First-principles data

- RhMg8 [I4/mmm, #139]: r2SCAN mean interband ε2 from 800 to 2500 nm 47
- Tl2GeO3 [Cmc21]: r2SCAN+rVV10 hole mass (along c) 1.2 m_e, hole mass (along a) 1.2 m_e, hole mass (along b) 3.8 m_e
- TiGe2 (titanium digermanide) [P6222, #180]: r2SCAN density of states within about 0.2 eV of the Fermi level 0.431 states/eV per atom
- LaCu10In [Pmmm]: r2SCAN electrons per atom (filled shells, In 5s) 1.4, band centre from the Fermi level (filled shells, In 5s) -5.64 eV, electrons per atom (filled shells, In 5p) 2.6, band centre from the Fermi level (filled shells, In 5p) -3.47 eV
- francisite-type BiCu3O8Se2I: r2SCAN+rVV10 mean phonon frequency (Bi) 97 cm-1, mean phonon frequency (Cu) 198 cm-1, mean phonon frequency (Se) 256 cm-1, mean phonon frequency (I) 72 cm-1, mean phonon frequency (O) 430 cm-1
- Mo2MnMgN4 [P2/c, #13], absolute temperature 300 K: r2SCAN cubic forces at classical thermal displacements percent of harmonic 10, four phonon percent of heat carrying phonons scattering 11, tunnelling percent of conductivity 1
- AgSnNb2S4 [P-3m1]: r2SCAN volume 20.1 Å³ per atom
- Rh2FeW [I4/mmm, #139]: r2SCAN permittivity at 633 nm (ε1) 9.4, permittivity at 633 nm (ε2) 40
- CaSr3O4 [Cmmm, #65], La atom occupying a Sr lattice site, 4f position, fractional coordinates 0.25, 0.25, 0.5, optimal growth conditions for forming this defect: r2SCAN with HSE06 band edges formation energy with Fermi level in mid gap -1.70 eV
- Sn2NpKCl8 [P-1, #2]: r2SCAN+U sizes of spin moments (with spin-orbit coupling, Np) 3.58 μB, net spin moment (with spin-orbit coupling) 3.88 μB per formula unit
- PaTlBr6 [C2/m, #12]: r2SCAN+rVV10 effective density of valence states at 300 K 1.8e+20 per cm³, distance to the next valence band 0.06 eV
- Ga16Co3Tb4 [P4/mmm, #123]: r2SCAN (remark: metallic, and in good metals electrons carry most of the heat) bulk over shear modulus 1.46, longitudinal sound speed 4.80 km/s, transverse sound speed 2.87 km/s, mean sound speed 3.18 km/s, Debye temperature 367 K, minimum lattice thermal conductivity 0.88 W/(m K)